formula & symmetry & theory & remark & result \\
\hline
Mg30ZnCoO32 & P4/mmm & r2SCAN+U & - & valence band edge splitting ΔE$_{v}$ between spin channels 0.27 eV; fully spin-polarised energy range at the bottom of the conduction band 1.03 eV \\
orthorhombic C$_{4}$H$_{12}$AlF$_{5}$N$_{10}$ & No. 43 & r2SCAN+rVV10 & - & bulk elastic modulus 36 GPa \\
rhombohedral MnCo$_{2}$Al$_{4}$ & No. 166 & DFT (LDA) & not the ground state & electronic DOS in a window of about ±0.2 eV centered on the Fermi energy 0.453 states/eV per atom; spin polarization ratio near the Fermi energy -15.50 %; maximum local spin moment 2.566 μB \\
monoclinic MoO$_{2}$Br$_{2}$ (molybdenum dibromide dioxide) & No. 9 & r2SCAN+rVV10 and r2SCAN & - & piezoelectric stress coefficient e$_{33}$ maximized over crystal orientation 2.02 C/m²; longitudinal d$_{max}$ 47.9 pC/N; maximum shear piezoelectric coefficient d 60.6 pC/N; abs(d$_{h}$) 10.9 pC/N; maximum longitudinal piezoelectric voltage coefficient 264 mV m/N; highest thickness coupling coefficient k_t² 42.5 % \\